Computed values

Calculations on Magnéli phase tetravanadium heptoxide (element: V) with PBEsol+U+V (U and V by linear response) yield an energy gap at the PBEsol+U+V level of 2.46 eV. In experiments on it, the band gap is 0.15 eV.